Computed values

| formula | space group | functional | result |
|---|---|---|---|
| LaZnGaAl2 | I-4m2 | r²SCAN | mean Bader basin volume V_Bader of La 23.6 Å³; mean Bader basin volume V_Bader of Zn 21.6 Å³; mean Bader basin volume V_Bader of Ga 25.3 Å³; mean Bader basin volume V_Bader of Al 15.8 Å³ |
| NaBa3Pu2O9 | P1 | r²SCAN+U | mean Bader basin volume V_Bader of Na 7.7 Å³; mean Bader basin volume V_Bader of Ba 24.2 Å³; mean Bader basin volume V_Bader of Pu 14.0 Å³; mean Bader basin volume V_Bader of O 14.9 Å³ |